r2SCAN predicts that Sc3Zr2Fe2 [C2/m, no. 12] has an energy above hull of 148 meV/atom, a cohesive energy of 4.63 eV/atom, a states at Fermi level of 0.90 per eV per atom, an unenhanced Sommerfeld coefficient of 14.91 mJ/(mol K²) and a density of 5.08 g/cm³.
PET-OMAD-S (machine-learned potential) predicts that Ru3ZrSi2 [P-3m1, no. 164] has a mean linear thermal expansion coefficient at 300 K of 7.575 10⁻⁶/K, a mean Grüneisen parameter at 300 K of 1.992, a heat capacity at constant pressure at 300 K of 136.74 J/(mol K) and an entropy at 298.15 K of 155.16 J/(mol K).
r2SCAN predicts that MgScRhO4 [Imma] has an isochoric heat capacity (50 K) of 10.5 J/(mol K), an isochoric heat capacity (100 K) of 39.2 J/(mol K), an isochoric heat capacity (200 K) of 96.6 J/(mol K), an isochoric heat capacity (298 K) of 128.8 J/(mol K), an isochoric heat capacity (600 K) of 161.0 J/(mol K) and an isochoric heat capacity (1000 K) of 169.4 J/(mol K).
r²SCAN+DMFT at 600 K with a fixed double counting predicts that NbV2Ga [P42/mmc] (double counting: fixed, bands: r2scan, kelvin: 600) has a magnetic ions' share of the states at the poorer edge of the gap by DMFT, taken as 0 if there is no gap or a wide band sets it of 0.00 % and an electronic heat capacity coefficient by DMFT of 22.0 mJ/(mol K²).
PBEsol+DMFT gives ZnSc2Ni [P4/mmm, no. 123] an electronic heat capacity coefficient γ of 6.232 mJ/(mol K²).
PBEsol, quasi-harmonic to first order, at constant pressure, with the electrons' part, if any gives Mn5O8 [C2/m, no. 12] a heat capacity at constant pressure at 300 K by PBEsol of 247 J/(mol K).
r2SCAN gives LuTe [P-6m2, no. 187] an entropy at 298.15 K of 91.08 J/(mol K).
PBEsol+DMFT gives ScRuZn5 [P4/mmm, no. 123] (with the lattice vectors of ScRuAl5) an electronic heat capacity coefficient γ of 11.431 mJ/(mol K²).
r2SCAN gives YRhIrSi2 [I-4m2] an energy above hull of 0.0 meV/atom, a cohesive energy of 6.39 eV/atom, a states at Fermi level of 0.39 per eV per atom, an unenhanced Sommerfeld coefficient of 4.55 mJ/(mol K²), a density of 8.96 g/cm³ and a formation energy with spin-orbit coupling of -1.182 eV/atom.
PBEsol+DMFT gives Pd3WSe5 [R3, no. 146] an electronic heat capacity coefficient γ of 7.200 mJ/(mol K²).
r2SCAN gives amorphous Fe69B18Nb7Ge6 (remark: a learned potential made the glass) a vibrational entropy at 300 K of 3.13 k_B per atom and a zero-point energy of 46.5 meV/atom.
r2SCAN gives ZrNiRuZn [Pmmm] an energy above hull of 66 meV/atom, a cohesive energy of 4.95 eV/atom, a states at Fermi level of 0.18 per eV per atom, an unenhanced Sommerfeld coefficient of 1.72 mJ/(mol K²) and a density of 9.07 g/cm³.